DFT results

| compound | symmetry | case | functional | result |
|---|---|---|---|---|
| RbTh<sub>2</sub>(PO<sub>4</sub>)<sub>3</sub> | C2/c | - | hybrid DFT (HSE06) | theoretical smallest direct gap 7.00 eV; theoretical band gap including spin-orbit coupling 7.01 eV; theoretical SOC-corrected minimum direct gap 7.01 eV |
| rhombohedral LaAlO<sub>3</sub> | R-3c | complex formed by a nitrogen-on-oxygen substitution and a nitrogen-on-oxygen substitution | DFT (r2SCAN) | lowest calculated energy vs. the NN pair (charge -2, separation 3.57 Å) -0.09 eV; lowest calculated energy vs. the NN pair (charge -2, separation 4.03 Å) -0.12 eV; lowest calculated energy vs. the NN pair (charge -2, separation 4.56 Å) -0.06 eV; lowest calculated energy vs. the NN pair (charge -2, separation 4.74 Å) -0.08 eV; lowest calculated energy vs. the NN pair (charge -2, separation 4.93 Å) -0.08 eV; lowest calculated energy vs. the NN pair (charge -2, separation 5.36 Å) -0.07 eV |
| Li<sub>2</sub>CaSiO<sub>4</sub> | I-42m | - | DFT (r2SCAN) | high-frequency edge of the phonon DOS 1003 cm^-1; maximum longitudinal phonon frequency at the Gamma point 1003 cm^-1; average phonon frequency 447 cm^-1; Debye temperature from the mean phonon frequency 858 K; largest phonon band gap 198 cm^-1; zero-point vibrational energy 83.2 meV/atom |
| Y<sub>4</sub>SbPTe<sub>2</sub> | P2/m | - | r²SCAN+rVV10 | C11 128 GPa; C12 36.5 GPa; C13 51.1 GPa; C22 128 GPa; C23 49.5 GPa; C33 110 GPa |
| Sc<sub>3</sub>WN<sub>5</sub> | R-3m | - | DFT (r2SCAN) | theoretical smallest direct gap 1.01 eV |
| As<sub>2</sub>SO<sub>6</sub> | P2<sub>1</sub>2<sub>1</sub>2 | n-type conduction | HSE06 + spin-orbit coupling | (PF/τ)_max (300 K) 13 ×10¹⁰ W/(m K² s); (PF/τ)_max (600 K) 26 ×10¹⁰ W/(m K² s); (PF/τ)_max (900 K) 32 ×10¹⁰ W/(m K² s) |
| Cu6AuAl | P-6m2 | - | DFT (r2SCAN) | density of states at the Fermi level 0.26 per eV per atom |
| BaScSn | P4/nmm | - | DFT-PBEsol | density of states within about 0.2 eV of the Fermi energy 1.256 states/eV per atom; Hill-averaged shear modulus G<sub>H</sub> 15.56 GPa; Hill Young's modulus E<sub>H</sub> 40.75 GPa; C<sub>11</sub> 67.26 GPa; C<sub>12</sub> 12.60 GPa; C<sub>13</sub> 29.35 GPa |